Calculated properties

When GaAlPAs (space group P3m1) is calculated with r²SCAN, the cell volume V is 86.25 Å³ and the number of formula units Z is 1.